Simulation summary

Compound  Theory  Remark  Highest-frequency Γ mode without LO–TO splitting [cm-1]
phase II CsNO3  r2SCAN  without LO-TO splitting  1431